First-principles data

Formula & Symmetry & Theory & Result & lab value \\
\hline
half-Heusler HfPtSn & - & r2SCAN shifted to the HSE06 gap & long-wavelength index of refraction 3.76; high-frequency dielectric constant ε$_∞$ 14.1; real part of the complex refractive index at 589 nm 4.56; energy at which direct absorption first reaches 1 per micrometre 2.46 eV; theoretical energy difference ΔE (absorption onset minus band gap) 1.24 eV; energy at which direct absorption first reaches 10 per micrometre 2.57 eV & - \\
C26H36N2O10Zn & C2 & r2SCAN+rVV10 shifted to the HSE06 gap & long-wavelength index of refraction 1.65; high-frequency dielectric constant ε$_∞$ 2.72; real part of the complex refractive index at 589 nm 1.68; long-wavelength birefringence 0.196; birefringence (λ = 589 nm) 0.220; Abbe number 32 & - \\
C$_{16}$H$_8$S$_4$Se$_4$ & P-1 & r2SCAN+rVV10 shifted to the HSE06 gap & long-wavelength index of refraction 2.01; high-frequency dielectric constant ε$_∞$ 4.03; real part of the complex refractive index at 589 nm 2.09; long-wavelength birefringence 0.236; birefringence (λ = 589 nm) 0.270; Abbe number 16 & - \\
NaMoF$_4$ & P2$_1$/c & r2SCAN+U shifted to the HSE06 gap & long-wavelength index of refraction 1.54; high-frequency dielectric constant ε$_∞$ 2.36; real part of the complex refractive index at 589 nm 1.55; long-wavelength birefringence 0.024; birefringence (λ = 589 nm) 0.024; Abbe number 48 & - \\
FrCl$_5$ & C2/m & r2SCAN+rVV10 shifted to the HSE06 gap & long-wavelength index of refraction 2.02; high-frequency dielectric constant ε$_∞$ 4.09; real part of the complex refractive index at 589 nm 2.15; long-wavelength birefringence 0.762; birefringence (λ = 589 nm) 0.976; Abbe number 9.5 & - \\
Y$_3$Ga$_5$O$_{12}$ & Ia-3d & r2SCAN shifted to the HSE06 gap & long-wavelength index of refraction 1.89; high-frequency dielectric constant ε$_∞$ 3.57; real part of the complex refractive index at 589 nm 1.92; Abbe number 49; energy at which direct absorption first reaches 1 per micrometre 5.36 eV; theoretical energy difference ΔE (absorption onset minus band gap) 0.01 eV & refractive index = 1.93 (single crystal, at 633 nm), electronic permittivity = 3.72 (garnet) \\